Q: What does GGA-PBEsol give for Pt4RhV3 (No. 38)?
A: The volume of the unit cell is 223.1 Å³ and the number of atoms in the cell is 16.

Task: estimate the DFT-LDA result for SrBaHf2O6 (P4/mmm).
Answer: volume of the unit cell 136.8 Å³, number of formula units Z 1 and volume per atom 13.68 Å³

Q: What does r²SCAN give for Cd2GeON2 (Cc)?
A: The volume of the unit cell (24 atoms) is 340.1 Å³.

Q: What does DFT-LDA give for PtAu4 (Im-3m)?
A: The volume of the unit cell (Z = 2) is 204.4 Å³ and the volume per atom is 20.44 Å³.

Q: What does DFT-LDA give for CaLi2 (No. 227)?
A: The volume of the unit cell is 614.3 Å³ and the number of formula units Z is 8.

Q: What does GGA-PBEsol give for F6PdSr (No. 148)?
A: The volume of the unit cell (hexagonal axes) is 368.3 Å³, the number of formula units Z is 3 and the volume per atom is 15.35 Å³.

Q: What does optB88-vdW give for NbPd2Ti (No. 123)?
A: The volume of the unit cell (4 atoms) is 63.81 Å³.

Q: What does r²SCAN give for AlV5W2 (No. 139)?
A: The volume of the unit cell is 225.0 Å³ and the number of formula units Z is 2.

Q: What does r2SCAN+rVV10 give for As4Ga3In (No. 215)?
A: The volume of the unit cell is 190.8 Å³ and the number of formula units Z is 1.

Q: What does rev-vdW-DF2 give for O4PtTi (No. 10)?
A: The volume of the unit cell is 64.92 Å³, the number of formula units Z is 1 and the volume per atom is 10.82 Å³.

Q: What does GGA-PBEsol give for rock salt zirconium nitride?
A: The volume of the unit cell (Z = 4) is 94.33 Å³ and the volume per atom is 11.79 Å³.

Q: What does PET-OMat-S (machine-learned potential) give for GeLi2S4Sr (No. 121)?
A: The volume of the unit cell (16 atoms) is 342.5 Å³ and the volume per atom is 21.41 Å³.

Task: estimate the r2SCAN+rVV10 result for C7H3Cl2NO (No. 2).
Answer: volume of the unit cell 702.8 Å³ and number of formula units Z 4

Q: What does DFT-LDA give for Ti2TaCu3 (Pmmm)?
A: The volume of the unit cell (Z = 1) is 81.15 Å³.

Q: What does Stillinger-Weber (force field) give for wurtzite cadmium sulfide (No. 186)?
A: The volume of the unit cell is 99.33 Å³ and the number of formula units Z is 2.

Q: What does MACE-MPA-0 (machine-learned potential) give for AlN5NbW3 (No. 156)?
A: The volume of the unit cell is 99.12 Å³ and the number of formula units Z is 1.

Task: estimate the AM05 result for Br3Hg3N (No. 6).
Answer: volume of the unit cell (7 atoms) 181.5 Å³

Task: estimate the GGA-PBEsol result for bcc niobium.
Answer: volume of the unit cell (2 atoms) 35.42 Å³ and volume per atom 17.71 Å³

Task: estimate the r²SCAN result for O5Ru2 (No. 62).
Answer: volume of the unit cell 298.2 Å³ and number of formula units Z 4

Q: What does r²SCAN give for pyrochlore yttrium dititanate (No. 227)?
A: The volume of the unit cell (Z = 8) is 1029 Å³.

Q: What does r²SCAN give for C2TaU2 (No. 12)?
A: The volume of the unit cell (10 atoms) is 142.7 Å³.

Q: What does DFT-LDA give for lead metastannate (No. 38)?
A: The volume of the unit cell (Z = 2) is 137.0 Å³ and the volume per atom is 13.70 Å³.

Q: What does PBE+D3(BJ) give for Bi2Li2O3S (No. 44)?
A: The volume of the unit cell is 298.9 Å³ and the number of atoms in the cell is 16.

Task: estimate the r²SCAN result for CuSnO(AsO4) (C2/c).
Answer: volume of the unit cell (Z = 4) 422.7 Å³

Task: estimate the r²SCAN result for Ni3Sn-type lanthanum trialuminide (No. 194).
Answer: volume of the unit cell (Z = 2) 179.3 Å³ and volume per atom 22.41 Å³

Q: What does PBE+U give for Ca2MnO7Si2 (No. 113)?
A: The volume of the unit cell is 329.0 Å³, the number of formula units Z is 2 and the volume per atom is 13.71 Å³.

Q: What does r2SCAN+rVV10 give for Hf3CuO (Cmcm)?
A: The volume of the unit cell (Z = 4) is 311.8 Å³ and the volume per atom is 15.59 Å³.

Q: What does SevenNet-0 (machine-learned potential) give for BiO6Pb2Ta (No. 123)?
A: The volume of the unit cell is 156.9 Å³ and the number of atoms in the cell is 10.

Q: What does r²SCAN give for tin tungstate (No. 15)?
A: The volume of the unit cell is 356.9 Å³, the number of atoms in the cell is 24 and the volume per atom is 14.87 Å³.

Q: What does r²SCAN give for As16Be7NaSn8 (No. 82)?
A: The volume of the unit cell is 1473 Å³ and the number of formula units Z is 2.

Q: What does r2SCAN+D3(BJ) give for Pt2SSe7Ta2 (No. 156)?
A: The volume of the unit cell (12 atoms) is 263.3 Å³.

Q: What does r2SCAN+rVV10+SOC give for NbCu6Al5 (Cmmm)?
A: The volume of the unit cell (24 atoms) is 318.8 Å³.